According to v2-sregTM, the point defect Zr<sub>La</sub> in LaYBi [I4/mmm] (1/10 substitution) has an electronic DOS in a window of about ±0.4 eV centered on the Fermi energy of 0.959 states/eV per atom.
According to r2SCAN+rVV10 with HSE06 band edges, Cmc21 Sr2Nb2O7(010) on I4/mmm Sr2TiO4(001) has a valence band offset ΔE<sub>v</sub> (positive if lower in Sr<sub>2</sub>TiO<sub>4</sub>) of -1.64 eV and a conduction band offset ΔE<sub>c</sub> (positive if lower in Sr<sub>2</sub>TiO<sub>4</sub>) of -1.12 eV.
At the r²SCAN level, Ba2NiRhIn6 [#166] shows a bulk modulus B<sub>0</sub> of 60 GPa.
According to r²SCAN, LuGa(BO<sub>3</sub>)<sub>2</sub> [R-3] has a lutetium electric field gradient (V<sub>zz</sub>) of -14.6 ×10²¹ V/m², an EFG asymmetry (Lu) of 0.00, a magnitude of e²qQ/h at the Lu site of 1231 MHz, a highest Lu NQR frequency of 264 MHz, a gallium electric field gradient (V<sub>zz</sub>) of -0.83 ×10²¹ V/m² and an EFG asymmetry (Ga) of 0.00.
At the r²SCAN level, Hf substituting for Sc in Sc3Ir2Ga3 [P31m] (1 in 9) shows a substitution energy E<sub>sub</sub> of 0.0 eV.
At the r²SCAN level, Bi<sub>3</sub>O<sub>3</sub>(AsO<sub>4</sub>) [R3m] shows a hole polaron coupling constant (Froehlich alpha) of 5.17, a binding energy of the hole polaron of 238 meV and an average ħω_LO of 42 meV.
According to r²SCAN, TlAgNa2Br5Cl [No. 1] has a heat of formation of -1.2 eV/atom.
At the r2SCAN+rVV10 level, NdScBr<sub>3</sub> [C2/m] shows a shear modulus of elasticity of 12 GPa and a tensile modulus of 31 GPa.
At the PET-OMat-S (machine-learned potential) level, Ti<sub>2</sub>CoCu [I4/mmm] (remark: without LO-TO splitting) shows a maximum zone-center phonon frequency (no LO-TO splitting) of 253 cm-1.
According to r2SCAN shifted to the HSE06 gap, YBi(PO<sub>4</sub>)<sub>2</sub> [I-4m2] has an ordinary refractive index at 589 nm of 1.85 and a refractive index along the c axis at 589 nm of 1.93.
At the HSE level, CrPaRuO<sub>6</sub> [P-31c] shows a theoretical bandgap energy of 1.6 eV.
According to GGA-PBEsol, Al<sub>4</sub>InAs<sub>2</sub>Sb<sub>3</sub> [Cm] has a volume of 28 Å³ per atom.